Within DFT-r2SCAN, MgCuAl (space group Imma) is found to have a volume of the unit cell (12 atoms) of 186.7 Å³.